RhPdAg4 (Pmmm) by N12 => cell volume V 96.34 Å³, number of atoms in the cell 6, volume per atom 16.06 Å³
TiGe5 (C2/m) by r2SCAN => cell volume V (Z = 24) 2956 Å³, volume per atom 20.53 Å³
L12 Fe3Ni (Pm-3m) by r2SCAN => cell volume V 46.64 Å³, number of formula units Z 1
Y2Fe (Pnma) by r2SCAN => cell volume V 300.4 Å³, number of formula units Z 4
TiN (P63/mmc) by r2SCAN => cell volume V 113.8 Å³, number of formula units Z 6
Zn3Be3Se4S2 (I-42d) by r2SCAN => cell volume V (Z = 4) 899.5 Å³
MgZnO2 (R-3m) by PBE => cell volume V (hexagonal axes, 12 atoms) 118.7 Å³, volume per atom 9.889 Å³
InF3 (indium(III) fluoride) (Pm-3m) by PBEsol => cell volume V 71.24 Å³, number of formula units Z 1